- Co3Ag2Cu2 in R3m: DFT-PBEsol unit cell volume (hexagonal axes) 264.9 Å³, number of formula units Z 3